Computed values

Calculations on AuMgBaSi2 in #119 with hybrid DFT (HSE06) yield a unit-cell volume (10 atoms) of 218.4 Å³ and a volume per atom of 21.84 Å³.

Calculations on ordered GaP0.875As0.125 in #216 with DFT (r2SCAN) yield a unit cell volume (64 atoms) of 1315 Å³.

Calculations on BiSr2I in #227 with r2SCAN+rVV10 yield a unit-cell volume (64 atoms) of 2584 Å³.

With DFT-PBEsol, we obtain for Y4CPb2 in #139 a unit cell volume of 360.5 Å³ and a number of atoms in the cell of 14.